Simulation summary

Crystal & Symmetry & Case & Theory & Remark & Result & experimental value \\
\hline
Ti2ZnIn & P4/mmm & (111) surface & PBEsol & - & work function Φ 4.4 eV & - \\
zinc-blende GaAs & No. 216 & vacancy–O complex (Vac_Ga–O_As) & HSE06 & v_Ga can rearrange into a lower defect & complex binding energy for O_As^• + Vac_Ga′ -> (O_As–Vac_Ga)^× (energy released on pairing) 1.59 eV; complex binding energy for O_As^• + Vac_Ga′′ -> (O_As–Vac_Ga)′ (energy released on pairing) 1.78 eV; complex binding energy for O_As^• + Vac_Ga′′′ -> (O_As–Vac_Ga)′′ (energy released on pairing) 2.01 eV & - \\
B2 RuAl & Pm-3m & at 300 K & r²SCAN & - & frequency at 50% cumulative lattice thermal conductivity 91 cm⁻¹; frequency at 90% cumulative lattice thermal conductivity 139 cm⁻¹ & - \\
Pnma LaInO3(001) on Pnma LaYO3(100) & - & - & r2SCAN+rVV10 & - & ideal work of separation (W_sep) 2.49 J m⁻²; closest atomic contact across the interface 2.12 Å; interfacial dipole shift -0.02 eV & - \\
GaBN2 & P3m1 & -1% biaxial strain in the (0001) plane & QSGW & - & calculated direct band gap 5.497 eV & - \\
Mn2(SO4)3 & C2/c & - & r2SCAN+U & - & EFG Vzz (Mn) 1.41 ×10²¹ V/m²; ηQ(Mn) 0.85; size of the Mn NMR quadrupolar coupling CQ 11.3 MHz; highest ν_NQR(Mn) 3.06 MHz & - \\
tetragonal AgAl3As2Se2 & No. 115 & (001)-oriented surface & r2SCAN+rVV10 & - & surface semilocal EA 3.33 eV; surface IE (semilocal DFT) 5.05 eV & - \\
monoclinic TiTa6W2 & No. 12 & - & r²SCAN & - & density of electronic states at εF 0.98 per eV per atom & - \\
rhombohedral MgGe2 & No. 166 & - & LDA & - & density of electronic states g(E) within roughly 0.2 eV on either side of the Fermi level 0.261 states/eV per atom; average band velocity magnitude at EF 8.014 10⁵ m/s & - \\
orthorhombic Sn5Ge4Si & No. 44 & at 6 GPa & HSE06 & doubtful & calculated band-gap energy 0.2 eV & - \\
hexagonal FrHgAs & No. 194 & - & r2SCAN+rVV10 & - & mean Fr Bader volume 42.8 Å3; mean Hg Bader volume 30.6 Å3; mean As Bader volume 32.7 Å3 & - \\
rhombohedral PdCu6 & No. 166 & Pt at the Cu position (Pt_Cu) (site 3 of 3), 1 of 24 replaced & PBEsol & - & substitutional energy -0.5 eV & - \\
rhombohedral Sn7S5SeTe & No. 160 & - & MACE-MPA-0 (machine-learned potential) & - & frequency of the lowest Γ-point optical mode (negative values denote imaginary frequencies) -45.53 cm⁻¹ & - \\
Zr2IrPt5 & Pbam & - & r²SCAN & - & density of electronic states at εF 0.40 per eV per atom & - \\
rhombohedral MgMnN2 & No. 166 & at a temperature of 600 K & r²SCAN & - & intragranular κ_lat along the a axis (grain size 100 nm) 13 W/(m·K); intragranular κ_lat along the b axis (grain size 100 nm) 13 W/(m·K); phonon thermal conductivity in the c direction inside one 100 nm grain 6.8 W/(m·K) & - \\
half-Heusler MnNiSb & - & - & revPBE+D3 & D3 may have made this false & net spin moment 1.3 μB per atom & saturation moment per atom = 1.3 μB (half-Heusler, approximate value) \\
TlCeP2S7 & P21/c & - & r2SCAN+rVV10 & - & Tl 6s electron count per atom (filled states) 2.0; mean energy of the filled thallium 6s states measured from the valence band edge -4.92 eV; Tl 6p electron count per atom (filled states) 0.8; Ce 5d electron count per atom (filled states) 1.7; Ce 4f electron count per atom (filled states) 1.2; mean energy of the filled cerium 4f states measured from the valence band edge -0.24 eV & - \\
hexagonal La2Ni & No. 189 & - & r²SCAN & - & free-carrier plasma frequency 3.06 eV; vF,rms 2.96 ×10⁵ m/s; λ × ρ0 17.3 ×10⁻¹⁶ Ω m²; lowest Drude plasma frequency 2.89 eV; maximum plasma energy ħω_p 3.38 eV; resistivity × MFP along the best axis 13.3 ×10⁻¹⁶ Ω m² & - \\
hexagonal antiperovskite Ba3SbN & P63/mmc & interstitial N & r2SCAN+rVV10 with HSE06 band edges & - & no. of unpaired electrons for defect charge +2 1; no. of unpaired electrons for defect charge 0 1; no. of unpaired electrons for defect charge -1 0.00 & - \\
monoclinic K3ThCl7 & No. 8 & - & r2SCAN+SOC & - & valence-band spin-splitting energy 0.00 meV; spin splitting of the conduction band 6 meV & - \\
triclinic MgCo5(P2O7)4 & No. 2 & - & r2SCAN+U & - & B/G 1.87; P-wave velocity VP 5.07 km/s; shear wave velocity 2.83 km/s; Debye-averaged speed of sound 3.16 km/s; Debye temp. 398 K; minimum lattice thermal conductivity 1.1 W/(m·K) & - \\
orthorhombic Pt3S & No. 63 & - & r²SCAN & - & atomic volume 16 Å³ per atom & - \\
monoclinic Ba5SnTe6 & No. 12 & - & r2SCAN+rVV10 & without LO-TO splitting & maximum zone-center phonon frequency (no LO-TO splitting) 117 cm⁻¹ & - \\
Ca2Cu(PO4)2 & C2/m & - & r2SCAN+U+rVV10 & - & heat of formation -2.7 eV atom⁻¹ & - \\